First-principles data

compound  space group  theory  cell volume (Z = 2) [Å³]  volume per atom [Å³]
SnZn$_4$Se$_5$  I-4  DFT-r2SCAN  504.3  25.21